Calculated properties

half-Heusler DyPtBi by r2SCAN -> rms displacement along one axis at 0 K (Dy) 0.032 Å, rms displacement along one axis at 0 K (Pt) 0.033 Å, rms displacement along one axis at 0 K (Bi) 0.030 Å
BaCrSe₂F in No. 11 by r2SCAN -> effective density of valence states at 300 K 1.6e+19 per cm³, distance to the next valence band of its spin 0.30 eV, distance to the valence top of the other spin 0.20 eV
Ba3Sr2CaTe6 in C2/m, at 300 K by r2SCAN+rVV10 -> frequency below which heat is carried in 100 nm grains (50%) 52 cm-1, frequency below which heat is carried in 100 nm grains (90%) 90 cm-1
Li₂PbPuS₄ (lithium lead plutonium sulfide) in No. 10 by r2SCAN -> mean electron effective mass 7.20 m_e
Sc₄Pt₂Ga₅ intermetallic in No. 10 by r2SCAN -> shear modulus 49.3 GPa, Young's modulus 126 GPa, Poisson ratio 0.28, density 7.59 g/cm³, hydrostatic bulk modulus 92.1 GPa, universal anisotropy index 0.40
SrIr₁₂B₆ (strontium iridium boride) in No. 166 by r2SCAN -> volume 13.0 Å³/atom
Cr₃TiN₄ (chromium titanium nitride) in No. 221 by r2SCAN -> largest atomic moment 2.31 μB, magnetisation 0.43 T, size of the spin polarisation at Fermi level 15 %, lead of parallel spins over the best other order -61 meV per magnetic atom
Ti₃Co₂Si₃ (titanium cobalt silicide) in No. 63 by PET-OMat-S (machine-learned potential) -> shear modulus (Hill average) 86.89 GPa, Young's modulus (Hill average) 221.9 GPa, Poisson's ratio (Hill average) 0.277, longitudinal speed of sound in a polycrystal 7.314 km/s, transverse speed of sound in a polycrystal 4.062 km/s, elastic Debye temperature 563.9 K